DFT results

Y2FeCo3Si4 (P-4m2) by r²SCAN → electrons per atom (filled shells, Si 3p) 3.0, band centre from the Fermi level (filled shells, Si 3p) -3.64 eV